crystal  space group  case  theory  remark  result
amorphous SrTiO3  -  substitutional germanium on the titanium site (Ge_Ti)  HSE  this method missed its lab check; a learned potential made the glass  std. dev. over sites, vertical level vs. VBM, -2 → -1 0.19 eV
FeBON  P4/nmm  -  r²SCAN  -  lightness in the CIE L*a*b* color space 60; colour parameter a* 6; CIELAB b* (+ yellow, − blue) 3; chroma (C*ab) 6
Sm(IO3)3  P21/c  O vacancy, site 4e at 0.23 0.21 0.83, in equilibrium with the phases into which the crystal would decompose  r²SCAN with HSE06 band edges  further charges may be stable  energy of defect formation with the Fermi level at the gap centre 1.68 eV
Zr4BN3  Pm-3m  at 2 GPa  OFR2  -  average volume per atom 12 Å³ per atom